Computed values

[r2SCAN] Ba₃Zn₃Al (Cmcm): 44 component of the elastic stiffness tensor in Voigt notation = 6.6 GPa, 55 component of the elastic stiffness tensor in Voigt notation = 21.4 GPa, 66 component of the elastic stiffness tensor in Voigt notation = 10.3 GPa
[r2SCAN+rVV10] MgSn₂As₂ (R3̄m): 11 component of the elastic stiffness tensor in Voigt notation = 107 GPa, 12 component of the elastic stiffness tensor in Voigt notation = 40.3 GPa, 13 component of the elastic stiffness tensor in Voigt notation = 32.6 GPa, 33 component of the elastic stiffness tensor in Voigt notation = 79.4 GPa, 44 component of the elastic stiffness tensor in Voigt notation = 37.1 GPa, 14 component of the elastic stiffness tensor in Voigt notation = -9.7 GPa
[r2SCAN] Sc4N (C2/c): 11 component of the elastic stiffness tensor in Voigt notation = 151 GPa, 12 component of the elastic stiffness tensor in Voigt notation = 12.9 GPa, 13 component of the elastic stiffness tensor in Voigt notation = 64.1 GPa, 22 component of the elastic stiffness tensor in Voigt notation = 152 GPa, 23 component of the elastic stiffness tensor in Voigt notation = 62.1 GPa, 33 component of the elastic stiffness tensor in Voigt notation = 111 GPa
[r2SCAN] Nb₂S₃ (C2/m): 11 component of the elastic stiffness tensor in Voigt notation = 126 GPa, 12 component of the elastic stiffness tensor in Voigt notation = 65.5 GPa, 13 component of the elastic stiffness tensor in Voigt notation = 62.3 GPa, 23 component of the elastic stiffness tensor in Voigt notation = 69.2 GPa, 33 component of the elastic stiffness tensor in Voigt notation = 170 GPa
[r2SCAN] monoclinic BiScO₃: 44 component of the elastic stiffness tensor in Voigt notation = 58.0 GPa, 55 component of the elastic stiffness tensor in Voigt notation = 65.3 GPa, 66 component of the elastic stiffness tensor in Voigt notation = 60.7 GPa, 15 component of the elastic stiffness tensor in Voigt notation = 8.0 GPa, 25 component of the elastic stiffness tensor in Voigt notation = 5.7 GPa, 35 component of the elastic stiffness tensor in Voigt notation = -0.7 GPa
[r2SCAN+rVV10] C₇H₇BrO (P2₁): 44 component of the elastic stiffness tensor in Voigt notation = 8.9 GPa, 55 component of the elastic stiffness tensor in Voigt notation = 5.9 GPa, 66 component of the elastic stiffness tensor in Voigt notation = 9.1 GPa, 15 component of the elastic stiffness tensor in Voigt notation = -0.2 GPa, 25 component of the elastic stiffness tensor in Voigt notation = 4.6 GPa, 35 component of the elastic stiffness tensor in Voigt notation = 0.2 GPa
[r2SCAN] Y₆WO₁₂ (R3̄): 11 component of the elastic stiffness tensor in Voigt notation = 248 GPa, 12 component of the elastic stiffness tensor in Voigt notation = 122 GPa, 13 component of the elastic stiffness tensor in Voigt notation = 97.6 GPa, 33 component of the elastic stiffness tensor in Voigt notation = 274 GPa, 44 component of the elastic stiffness tensor in Voigt notation = 79.6 GPa, 14 component of the elastic stiffness tensor in Voigt notation = -6.8 GPa
[r2SCAN] K₂LiBO₃ (C2): 11 component of the elastic stiffness tensor in Voigt notation = 89.1 GPa, 12 component of the elastic stiffness tensor in Voigt notation = 44.4 GPa, 13 component of the elastic stiffness tensor in Voigt notation = 36.9 GPa, 22 component of the elastic stiffness tensor in Voigt notation = 72.2 GPa, 23 component of the elastic stiffness tensor in Voigt notation = 32.7 GPa, 33 component of the elastic stiffness tensor in Voigt notation = 69.0 GPa